Ni<sub>4</sub>Ti<sub>2</sub>HfSb<sub>4</sub>(101) surface [No. 121], outermost layer Ni, subsurface TiSb, from the bulk band edges; r2SCAN; surface ionization energy 4.59 eV
VMgAs<sub>2</sub>O<sub>7</sub> [No. 14]; r2SCAN+U; m<sub>e</sub>* 12.00 m₀